| Compound | Space group | Functional | Result |
|---|---|---|---|
| K4CoO4 | P42/nmc, no. 137 | r²SCAN+U | unit cell volume 317.5 Å³; number of atoms in the cell 18; volume per atom 17.64 Å³ |
| Cd3HgSe4 | Amm2, no. 38 | HSE12 | unit cell volume 463.1 Å³; number of formula units Z 2; volume per atom 28.94 Å³ |
| ZnCdAt4 | P2221 | r²SCAN+D3(BJ) | unit cell volume 504.0 Å³; number of formula units Z 2; volume per atom 42.00 Å³ |
| PbSi2Ge3 | Cm, no. 8 | MACE-MPA-0 (machine-learned potential) | unit cell volume 591.6 Å³; number of formula units Z 4; volume per atom 24.65 Å³ |
| ScMn2 Laves phase | - | vdW-DF2 | unit cell volume 176.3 Å³; number of formula units Z 4 |
| NH4NaI2 | F-43m, no. 216 | r²SCAN+rVV10 | unit cell volume (32 atoms) 581.1 Å³ |
| Sr3Zn2Sn4 | C2/m, no. 12 | r²SCAN+D3(BJ)-ATM | unit cell volume (18 atoms) 502.3 Å³ |
| ScCuOSe | Pmm2, no. 25 | r2SCAN | unit cell volume (4 atoms) 64.40 Å³ |
| Ti2Ni2AlP | R3m, no. 160 | LDA | unit cell volume (hexagonal axes) 248.7 Å³; number of atoms in the cell 18; volume per atom 13.81 Å³ |
| YPON2 | Pnma, no. 62 | r2SCAN | unit cell volume (20 atoms) 190.6 Å³ |
| C49 TiSi2 | Cmcm, no. 63 | PBEsol | unit cell volume (Z = 4) 167.0 Å³; volume per atom 13.91 Å³ |
| GaAl2P3 | P3m1, no. 156 | r²SCAN+D3(BJ)-ATM | unit cell volume (6 atoms) 121.5 Å³ |